Calculated properties

Within r2SCAN, CoPd6Cu in Fm-3m is found to have a ⟨V_Bader⟩(Co) of 11.1 Å3, a ⟨V_Bader⟩(Pd) of 15.2 Å3 and a ⟨V_Bader⟩(Cu) of 11.1 Å3.